DFT results

| crystal | symmetry | functional | remark | result |
|---|---|---|---|---|
| ZrSnTe4 | P-3m1 | PBE+D3(BJ) | - | volume of the unit cell 179.5 Å³; number of formula units Z 1; volume per atom 29.91 Å³ |
| triclinic BaSr8Hg7S16 | P-1 | HSEsol | - | conventional cell volume (32 atoms) 856.3 Å³ |
| HgF2 | P-3m1 | r2SCAN+D4 | - | conventional cell volume (Z = 1) 43.53 Å³ |
| tetragonal germanium(IV) sulfide | I-42d | r2SCAN+rVV10 | - | unit cell volume 278.5 Å³; number of atoms in the cell 12 |
| ScTaN2 | R3m | PET-MAD-S 1.6 (machine-learned potential) | - | conventional cell volume (hexagonal axes, 12 atoms) 130.8 Å³ |
| WMoO4 | Cm | CHGNet 0.3.0+D3(BJ) (machine-learned potential) | - | conventional cell volume 150.2 Å³; number of formula units Z 2 |
| monoclinic K4P3I3 | Cm | DFT (PBE) | - | conventional cell volume 969.3 Å³; number of atoms in the cell 20 |
| FrAgF5 | C2/m | SOGGA11 | doubtful: it relaxed to a cell whose proportions differ from the given one's by over 8% | unit cell volume (Z = 2) 350.5 Å³ |
| BaBi2 | Cmcm | PET-OMat-S (machine-learned potential) | - | unit-cell volume (12 atoms) 461.9 Å³ |
| trigonal ScAgTe2 | P3m1 | TPSS | - | cell volume V 117.3 Å³; number of formula units Z 1 |
| cubic perovskite caesium cadmium fluoride | - | DFT (r2SCAN) | - | cell volume V 90.37 Å³; number of atoms in the cell 5 |
| K2GeF6 | P-3m1 | DFT (r2SCAN) | - | unit cell volume (Z = 1) 125.7 Å³ |